Simulation summary

Formula, Symmetry, Case, Method, Remark, Result, measured
antifluorite Na2S, -, valence-band holes, HSE06 + SOC, -, 600 K Seebeck coefficient when doped to 1e+18 carriers per cubic centimeter 864 μV/K; 600 K Seebeck coefficient when doped to 1e+19 carriers per cubic centimeter 666 μV/K; 600 K Seebeck coefficient when doped to 1e+20 carriers per cubic centimeter 468 μV/K; 600 K Seebeck coefficient when doped to 1e+21 carriers per cubic centimeter 274 μV/K, -
BaCaZn2, Amm2, -, DFT-r2SCAN, -, average Bader volume of Ba 33.5 Å³; average Bader volume of Ca 19.8 Å³; average Bader volume of Zn 36.0 Å³, -
tetragonal spinel NbZnLiO4, -, -, PBE0, -, cell length a 6.076 angstrom; unit-cell edge length c 8.380 angstrom, "a = 6.082, c = 8.403 Å (spinel)"
BiCuNi, P4/nmm, -, DFT-r2SCAN, -, imaginary part of the dielectric constant due to interband transitions at 3 eV 13; imaginary part of the dielectric constant due to interband transitions at 5 eV 7.3, -
ZnSr3, Cmcm, -, DFT-r2SCAN, -, theoretical density 3.12 g cm⁻³, -
cubic GaN (110) with a PtCoO2 (01-12) overlayer, -, -, r2SCAN+rVV10 with HSE06 band edges, this method failed a lab check: a barrier's change between two metals on one substrate, Schottky barrier height for electrons 1.01 eV; Schottky barrier height for holes 1.99 eV, -
Ca2NiAu3Al4, P-4m2, -, DFT-r2SCAN, -, shear modulus μ 25.1 GPa; Young modulus 68.9 GPa; Poisson coefficient 0.37; theoretical density 7.23 g cm⁻³; B 89.1 GPa, -
TiFe2B4, Immm, -, DFT-r2SCAN, -, net magnetization 0.6 Bohr magnetons per atom, -
(130) Mg5SrGe2 surface, Immm, -, DFT-r2SCAN, -, work function 3.5 eV, -
Ga2NiGeO6, C2/c, -, r2SCAN+U, -, energy above the hull (EAH) 30 meV atom⁻¹; theoretical density 5.87 g cm⁻³, -
ordered Mg0.6Zn0.4O, I4/mmm, at 12 GPa, DFT-PBEsol, -, "lowest optical phonon frequency at Γ (imaginary shown as negative) 119.3 1/cm; average κL at room temperature 22.37 W m-1 K-1; κL perpendicular to c at room temperature 25.17 W m-1 K-1; κl,avg (300 K, no isotope scattering) 23.26 W m-1 K-1", -
ordered RbGa0.5Al0.5Sn2, P2_1, -, "strained cells' levels (r2SCAN, without spin-orbit coupling)", -, valence-band deformation potential 2.0 eV, -
AlAs0.0625P0.9375/Al0.6875Ga0.3125As0.125P0.875 on GaP(110), -, -, HSE06 + SOC, -, CBM of the second layer relative to the first layer 0.176 eV; VBM of the first layer relative to the second layer -0.236 eV; calculated energy gap of the first layer 2.119 eV; calculated energy gap of the second layer 2.059 eV, -
ReRbF8, P4/nmm, -, r2SCAN shifted to the HSE06 gap, -, zero-frequency electronic refractive index 1.67; electronic contribution to the dielectric constant 2.80; refractive index n (λ = 589 nm) 1.70; optical anisotropy Δn in the long-wavelength limit 0.043; birefringence Δn at 589 nm 0.043; constringence 30, -
WS1.727Te0.273, R3m, random alloy, r2SCAN+rVV10, -, atomic volume 20 Å³ per atom, -
Ca3Al2Si3O12, Ia-3d, "Ca vacancy, in the growth that favours it most", r2SCAN with HSE06 band edges, further charges may be stable, E_form at the VBM (q = -1) 5.30 eV; E_form at the VBM (q = -2) 7.77 eV, -